When Cd2MgO3 (Cc, no. 9) is calculated with r²SCAN, the largest longitudinal piezoelectric stress constant is 1.03 C m⁻², the longitudinal piezoelectric d constant maximised over direction is 12.0 pC/N, the largest shear piezoelectric modulus d is 21.1 pC/N, the absolute value of the hydrostatic piezoelectric charge coefficient is 0.6 pC/N, the maximum longitudinal piezoelectric voltage coefficient is 125 mV m/N and the square of the maximum thickness-mode electromechanical coupling factor is 7.6 %.
We ran r²SCAN on ZnAu5Cu4 (P4/mmm, no. 123) and found that its main component Vzz of the EFG tensor at Zn is -1.08 ×10²¹ V/m², its asymmetry parameter of the electric field gradient at Zn is 0.00, its absolute value of eQV_zz/h at the zinc nucleus is 3.20 MHz and its highest Zn NQR frequency is 0.960 MHz.
When half-Heusler CdLiSb is calculated with r2SCAN+rVV10, the √⟨u²⟩ per Cartesian component for Li at 0 K is 0.102 Å, the √⟨u²⟩ per Cartesian component for Cd at 0 K is 0.046 Å and the √⟨u²⟩ per Cartesian component for Sb at 0 K is 0.040 Å.
When MgFeGaO4 (Imma) (at 600 K) is calculated with r2SCAN+U, the median MFP of heat-carrying phonons is 58 nm, the median velocity of the phonons responsible for heat conduction is 4.3 km/s and the median τph (heat carriers) is 11 ps.
When n-type carriers in Ga2MgSiN4 (I-42m, no. 121) is calculated with r2SCAN + spin-orbit coupling, the maximum power factor divided by relaxation time at 300 K is 2.2 ×10¹⁰ W/(m K² s), the maximum power factor divided by relaxation time at 600 K is 5.9 ×10¹⁰ W/(m K² s) and the maximum power factor divided by relaxation time at 900 K is 11 ×10¹⁰ W/(m K² s).
When (HfO2)0.55(ZrO2)0.32(SiO2)0.13 glass is calculated with r2SCAN with HSE06's shift (remark: a learned potential made the glass), the calculated optical band gap (Tauc) is 5.359 eV and the refractive index at a wavelength of 633 nm is 2.065.
When Sb3SeBr7 (P3m1, no. 156) is calculated with r2SCAN + spin-orbit coupling, the valence-band spin-splitting energy is 41 meV, the spin-orbit-induced spin splitting in the conduction band is 10 meV and the conduction band spin splitting parameter αc is 0.27 eV Å.
We ran r²SCAN on ZnPd3Ba4 (Pmm2, no. 25) and found that its intensity reflection coefficient at 450 nm is 42 %, its intensity reflection coefficient at 550 nm is 42 %, its intensity reflection coefficient at 633 nm is 45 % and its intensity reflection coefficient at 650 nm is 46 %.
When NaCrTiS4 (Cm) (at 2.5 GPa) is calculated with optB86b-vdW, the largest on-site spin moment is 2.610 Bohr magnetons.
When Ga2Co3Nb (P4/mmm, no. 123) is calculated with r²SCAN, the absolute value of eQV_zz/h at the gallium nucleus is 7.68 MHz and the highest Ga NQR frequency is 3.84 MHz.
When MoNaF4 (P21/c, no. 14) is calculated with r²SCAN, the G is 17 GPa and the Young's modulus is 45 GPa.
We ran HSE06, on the structure from r2SCAN+U+rVV10 on CuBF5 (P4/n, no. 85) and found that its electronic contribution to the dielectric constant is 2.14.
When VHf3Se8 (R-3m, no. 166) is calculated with HSE, the calculated band gap Eg is 0.00 eV.
When Cd on Hf's site in amorphous HfO2 (mean over sites, Fermi level at the valence band's top, against hcp Cd and hcp Hf) is calculated with r²SCAN (remark: the same calculation in HSE06 failed its lab check; a learned potential made the glass), the formation energy in charge state 0 is 9.70 eV, the formation energy in charge state -1 is 10.59 eV and the formation energy in charge state -2 is 11.21 eV.
When BiAgOS (P4/nmm, no. 129) is calculated with r²SCAN, the hydrostatic pressure coefficient of the energy gap is 17.0 meV/GPa, the calculated bandgap volume deformation potential αV is -1.44 eV, the calculated logarithmic volume derivative of the minimum direct bandgap is -3.71 eV and the B is 84.6 GPa.
When SnSiGe2 (P3m1) (+1% biaxial strain in the (0001) plane) is calculated with r²SCAN, the calculated band gap Eg is 0.00 eV.
We ran r²SCAN on Ti3PdAl4 (P4/mmm) and found that its DOS(EF) is 0.62 per eV per atom.
We ran r2SCAN+rVV10 with HSE06 band edges on a Mg antisite on the Cu site in SnMgCu2Te4 (I-42m, no. 121) and found that its (+1/0) donor level above the valence band is 0.90 eV and its donor ionization energy (+1/0) is 0.03 eV.
When a (101) slab of ordered CuIn0.5Ga0.5Te2 (I-42m, no. 121) (outermost layer half a layer of In, subsurface Te, from the bulk band edges) is calculated with HSE, the surface EA is 4.39 eV.
We ran rev-vdW-DF2 on Bi2S2BrI (Pmm2) and found that its average electron effective mass is 0.19 m0.
When Nb5Ru (Cmmm) is calculated with r²SCAN, the E_form is -0.17 eV per atom.
When Ba2Ga2As2P (C2/m) is calculated with r2SCAN+rVV10, the ε2^inter(3 eV) is 12 and the ε2^inter(5 eV) is 11.
We ran MACE-MPA-0 (machine-learned potential) on HgCs2Br3Cl (Cm, no. 8) and found that its E_form is -1.41 eV per atom.
We ran r²SCAN on V2Ta2C3 (C2/m, no. 12) and found that its bulk modulus is 248 GPa.